Computed values

At the r2SCAN shifted to the HSE06 gap level, Cs2RbSrF5 [Immm, orthorhombic] shows a n(0) of 1.46, an electronic dielectric constant of 2.12, a real refractive index (589 nm) of 1.47, a birefringence in the long-wavelength limit of 0.006, an optical birefringence at 589 nm of 0.006 and an Abbe number (νd) of 80.
According to r2SCAN shifted to the HSE06 gap, half-Heusler ThNiSn has a n(0) of 4.97, an electronic dielectric constant of 24.7, a real refractive index (589 nm) of 3.57, a direct absorption edge (α = 1 μm⁻¹) of 0.63 eV, a computed blueshift of the absorption onset from the bandgap of 0.06 eV and a direct absorption edge (α = 10 μm⁻¹) of 0.95 eV.